Computed values

r2SCAN meta-GGA run on CrMn₂Si₆ (No. 21) finished: modulus of the manganese nuclear quadrupole coupling e²Qq/h = 3.16 MHz, highest Mn NQR frequency = 0.947 MHz
r2SCAN meta-GGA run on Sc₂NiPtC (No. 123) finished: 2p orbital population per C atom (occupied states) = 3.6, centre of gravity of the occupied C 2p states with respect to the Fermi energy = -3.71 eV
r²SCAN+rVV10 run on amorphous Si57Al16Mg16Sr11 oxide (remark: a learned potential made the glass) finished: Cahill-Pohl lower limit to the thermal conductivity at 300 K = 1.1 W m⁻¹ K⁻¹, Cahill–Pohl κ_min in the high-temperature limit = 1.2 W m⁻¹ K⁻¹, longitudinal sound speed cL = 5.95 km s⁻¹, transverse sound velocity = 3.33 km s⁻¹
r2SCAN meta-GGA run on Fe₈Co₂Cu (No. 12) finished: net magnetic moment μ = 2.30 μB/atom
HSE06 hybrid DFT run on monoclinic La₂CoMnO₆, (010) face, t_film = 10.8 Å finished: valence band maximum below the vacuum level = 6.19 eV
r2SCAN meta-GGA run on SbInO3 (R3c) (remark: doubtful) finished: ΔHf = -1.55 eV/atom
r²SCAN+rVV10 run on Cu2(OH)3Cl (P21/m), at 300 K finished: cubic anharmonicity of the forces at classical thermal amplitudes as a percentage of the harmonic term = 20
HSE06+SOC run on NaMgAs (No. 129) finished: Seebeck coefficient at zero doping and 900 K with 1/τ(E) ∝ DOS(E) = -923 μV/K
WC run on ScCoC (No. 131), (110)-layered antiferromagnetic order (remark: doubtful) finished: net magnetic moment μ = 0.00 μB/atom
r2SCAN meta-GGA run on Ag₂GaAlO₄ (No. 164) finished: dE_g/dT due to thermal expansion at 300 K = -0.06 meV/K, lattice expansion contribution to the zero-point renormalization of the band gap = -27 meV, implicit (lattice dilation) shift of Eg at 300 K from its static-lattice value = -36 meV
r2SCAN meta-GGA run on Nb₅Mo₄Cu (No. 123) finished: ε′(633 nm) = -5.4, imaginary permittivity ε″ at 633 nm = 27
r²SCAN+rVV10 run on La6Ir2SeS3 (C2/m) finished: ⟨ε2^inter⟩ (800–2500 nm) = 19
r2SCAN meta-GGA run on YIr₂AlB (No. 63) finished: mean net atomic charge of Y from Bader analysis = 1.85 e, mean net atomic charge of Ir from Bader analysis = -2.01 e, mean net atomic charge of Al from Bader analysis = 2.02 e, mean net atomic charge of B from Bader analysis = 0.14 e
r²SCAN+rVV10 with HSE06 band edges run on 1L-HfSSe/1L-WTeSe finished: barrier height for electrons going from WTeSe to HfSSe = -0.846 eV
r²SCAN+rVV10 and r²SCAN run on 3R-MoSe₂ finished: stiffness matrix element C11 = 186 GPa, stiffness matrix element C12 = 46.7 GPa, stiffness matrix element C13 = 14.2 GPa, stiffness matrix element C33 = 43.1 GPa, stiffness matrix element C44 = 14.9 GPa, stiffness matrix element C14 = 3.7 GPa
r²SCAN+rVV10 run on Sr₂ScInTe₅ (No. 36) finished: energy above hull (E_hull) = 27 meV atom⁻¹, atomisation energy per atom = 3.99 eV/atom, ρ_calc = 5.46 g/cc, spin-orbit-corrected formation energy per atom = -1.397 eV/atom
r2SCAN meta-GGA run on CuNi₃Se₆ (No. 146) finished: bulk resistivity times mean free path along the axis where the product is largest = 22.4 ×10⁻¹⁶ Ω m²
r2SCAN meta-GGA run on MgP₄ (No. 14) finished: energy above hull (E_hull) = 0.0 meV atom⁻¹, atomisation energy per atom = 3.45 eV/atom, ρ_calc = 2.49 g/cc; vs expt.: density 2.56 g/cm³ (CdP4 type, powder, directly measured density)
r2SCAN meta-GGA run on TaFe₂B₂ (No. 139) finished: mean atomic volume = 10.0 A^3/atom
r2SCAN meta-GGA run on KSb₂(PO₄)(SO₄)₂ (No. 2) finished: E(VB) − E(VB−1) = 0.00 eV
r2SCAN meta-GGA run on Cr₃Mn₂Ga₂ (No. 166) finished: 4p orbital population per Ga atom (occupied states) = 2.8, centre of gravity of the occupied Ga 4p states with respect to the Fermi energy = -3.51 eV
r²SCAN+U run on BaCo2GeO6 (P-31m), no spin finished: mean atomic volume = 13.2 A^3/atom
r²SCAN+rVV10 run on Rb₆Sn₂S₇ (No. 19) finished: ΔHf = -1.20 eV/atom
r²SCAN with HSE06 band edges run on Yb3Si5 on GaN(000-1) (remark: this method failed its lab check) finished: n-SBH = 0.71 eV, p-SBH = 2.45 eV